Computed values

Formula  Symmetry  System  Method  Remark  Formation energy ΔEf with the Fermi level at the center of the bandgap [eV]
Bi2TeS2  R3m  Te vacancy, in the growth that favours it most  r²SCAN+rVV10 with HSE06 band edges  further charges may be stable  0.67